Computed values

Crystal & Symmetry & Theory & Cell volume (Z = 2) [Å³] & Volume per atom [Å³] \\
\hline
Mn$_3$Cr$_2$O$_8$ & No. 12 & r²SCAN+U & 272.0 & 10.46 \\